Calculated properties

[PBEsol] Cr5Ga2C3 (space group #166): unit cell volume (hexagonal axes, Z = 3) = 308.6 Å³, volume per atom = 10.29 Å³